{"formula": "CdCu₄Sc", "sg": "F-43m", "xc": "PBEsol", "lowest Γ-point phonon frequency excluding acoustic modes (imaginary reported as negative) [cm-1]": 111.7}
{"formula": "CrVO4-type indium vanadate", "xc": "LDA", "computed E_g^dir [eV]": 3.054}
{"formula": "Pd2Si", "sg": "P-62m", "xc": "LDA", "remark": "doubtful: it includes the strain energy of another functional's geometry", "E_form [eV per atom]": -0.74, "lab value": "formation enthalpy -240 kJ/mol (298 K)"}
{"formula": "Ca₂MnO₆V", "sg": "P2₁/m", "case": "(12-1)-oriented surface, terminated by half a layer of O, with half a layer of O and O beneath, from the bulk band edges", "xc": "r2SCAN+U", "surface ionization potential (IP) [eV]": 5.88}